DFT results

IrAgNiCo (Pmm2, no. 25) (+1% uniaxial strain along [010]) was studied in r2SCAN, where its d_max from Ni to its first coordination shell equals 3.031 Å and its average lateral strain equals -0.339 %.